DFT results

Mg2NiSn2 (space group No. 12) by r²SCAN → interband ε2 (3 eV) 18, interband ε2 (5 eV) 6.1
Fe3Co3Si2 (space group No. 47) by r²SCAN → interband ε2 (3 eV) 16, interband ε2 (5 eV) 7.8
Y2AuAl (space group P4/mmm) by r²SCAN → interband ε2 (0.5 eV) 23, interband ε2 (0.75 eV) 15, interband ε2 (1 eV) 19, interband ε2 (1.25 eV) 21, interband ε2 (1.5 eV) 19, interband ε2 (2 eV) 17
Zr3CSe3 (space group No. 11) by r²SCAN → interband ε2 (3 eV) 8.5, interband ε2 (5 eV) 9.3
Sr3Cu4Sn4 (space group No. 71) by r²SCAN → interband ε2 (0.5 eV) 44, interband ε2 (0.75 eV) 26, interband ε2 (1 eV) 25, interband ε2 (1.25 eV) 17, interband ε2 (1.5 eV) 14, interband ε2 (2 eV) 11
Ti8Bi (space group No. 139) by r²SCAN → interband ε2 (3 eV) 19, interband ε2 (5 eV) 7.0
HfTa4Nb3 (space group No. 123) by r²SCAN → interband ε2 (3 eV) 16, interband ε2 (5 eV) 17
Y3Ga3Si2 (space group No. 63) by r²SCAN → interband ε2 (3 eV) 14, interband ε2 (5 eV) 9.7
Pd7AlP2Te2 (space group I4/mmm) by r²SCAN → interband ε2 (3 eV) 8.7, interband ε2 (5 eV) 4.7
KNa6Au4 (space group P-6m2) by r²SCAN → interband ε2 (0.5 eV) 50, interband ε2 (0.75 eV) 23, interband ε2 (1 eV) 19, interband ε2 (1.25 eV) 18, interband ε2 (1.5 eV) 9.5, interband ε2 (2 eV) 4.4
ordered SrZn2In1.5Ga0.5 (space group No. 115) by r²SCAN → interband ε2 (0.5 eV) 37, interband ε2 (0.75 eV) 27, interband ε2 (1 eV) 20, interband ε2 (1.25 eV) 20, interband ε2 (1.5 eV) 25, interband ε2 (2 eV) 16
Zr2Be2Al (space group No. 127) by r²SCAN → interband ε2 (0.5 eV) 41, interband ε2 (0.75 eV) 31, interband ε2 (1 eV) 28, interband ε2 (1.25 eV) 30, interband ε2 (1.5 eV) 29, interband ε2 (2 eV) 26